We ran DFT (r2SCAN) on the (100) surface of CaBi2Ta2O9 (space group I4/mmm) and found that its surface formation energy is 1.0 J m-2.
When trigonal Ta₂InS₆ (space group P3̄m1) is calculated with DFT (r2SCAN), the DOS at the Fermi level (SOC included) is 0.27 per eV per atom.
We ran DFT (r2SCAN) on monoclinic FeCaSi₂ (space group P2₁/m) and found that its Bader volume averaged over Ca sites is 13.1 Å^3, its Bader volume averaged over Fe sites is 14.7 Å^3 and its Bader volume averaged over Si sites is 20.4 Å^3.
We ran r2SCAN+DMFT at 600 K with a fixed double counting on tetragonal Al₃Mn (space group I4/mmm) and found that its magnetic-ion contribution to the states at the poorer edge of the DMFT gap (0 if there is no gap or a wide band sets it) is 0.00 % and its mean persistent Mn moment (DMFT) is 1.57 Bohr magnetons.
We ran hybrid DFT (HSE06) on B on N's site next to B on N's site in h-BN (space group P63/mmc) (remark: B_N(+1) may not be converged) and found that its pair binding energy (isolated defects minus complex) for B_N (q = 0) + B_N (q = +1) ⇌ (B_N–B_N) (q = +1) is 3.37 eV.
We ran DFT-PBEsol on Lu replacing vanadium in AlB2-type VB₂ (space group P6/mmm) (1 in 8) and found that its density of states within about 0.4 eV of the Fermi energy is 0.378 states/eV per atom.
We ran r2SCAN, against HSE06's band edges on vanadium replacing Mo in orthorhombic Mo₃Y₂O₁₂ (space group Pbcn) and found that its depth of the donor charge transition level from the CBM is 4.05 eV, its defect acceptor level above the valence band edge is 1.73 eV and its energy separation between the deepest defect level and the nearest band edge is 1.73 eV.
When monoclinic CdKPS₄ (space group P2₁/m) is calculated with r2SCAN+rVV10, the E_above_hull is 7 meV atom⁻¹, the cohesion energy is 3.37 eV atom⁻¹ and the density ρ is 3.13 g/cm3.
We ran DFT (r2SCAN) on orthorhombic AlZr₃N (space group Cmcm) and found that its ωp,mid/ωp,max (principal values) is 0.58, its solar absorptance αs (flat surface) is 48 %, its light transmittance τv of a layer of thickness 10 nm under daylight illumination is 26 %, its localized surface plasmon resonance quality factor −ε1/ε2 at 633 nm is 0.00, its reflectivity at 633 nm is 50 % and its variation of reflectance R with polarisation at 633 nm is 5 points.
We ran DFT (r2SCAN) on monoclinic SnInTi₄ (space group C2/m) and found that its 400–700 nm absorption cross section per volume of a sphere in water in the small-particle limit is 13 μm²/μm³ and its 700–1350 nm absorption cross section per volume of a sphere in water in the small-particle limit is 4.6 μm²/μm³.
When orthorhombic ZnNiLaCa (space group Amm2) is calculated with DFT (r2SCAN), the ε′(633 nm) is -7.0 and the ε″(633 nm) is 18.
We ran DFT (r2SCAN) on monoclinic Ga₂Zn₅Au (space group Cm) and found that its principal component of the electric field gradient at the gallium site is 8.03 ×10²¹ V/m², its electric field gradient asymmetry η at the gallium nucleus is 0.48, its magnitude of the Ga quadrupole coupling constant is 33.2 MHz and its Ga NQR frequency ν_NQR (highest line) is 17.2 MHz.
We ran hybrid DFT (HSE06) on an Ag self-interstitial in chalcopyrite GaAgTe₂ and found that its (+/0) donor level above the valence band is 1.27 eV and its (+/0) donor level below the conduction band is 0.00 eV.
We ran DFT (r2SCAN) on tetragonal Ir₃Mn₅ (space group P4̄m2) and found that its largest atomic magnetic moment is 3.73 Bohr magnetons, its Js is 0.35 T, its absolute value of the spin polarization at EF is 19 % and its FM stabilisation energy against the most favourable competing order is -427 meV per magnetic atom.
When rhombohedral Al₄Ag₂Ti (space group R3̄m) is calculated with vdW-DF-C09, the density of states within about 0.2 eV of the Fermi energy is 0.391 states/eV per atom.
When SmRh2Si2 (space group I4/mmm) is calculated with DFT (r2SCAN), the visible light transmittance of a 10 nm film is 32 %, the width of the hyperbolic frequency range is 0.00 eV and the interband ε2 averaged over 800–2500 nm is 32.